In₃Co₃Cu₂ (space group P6̄2m); PET-OMat-S (machine-learned potential); mean atomic volume: 15.9 Å3/atom
Zn₈Mg₃Ca (space group R3m); DFT-r2SCAN; mean atomic volume: 17.0 Å3/atom
Cs₃H₂F (space group Cmmm); WC; mean atomic volume: 28.5 Å3/atom
ScBe₂CsF₈ (space group R3̄); DFT-r2SCAN; mean atomic volume: 15.5 Å3/atom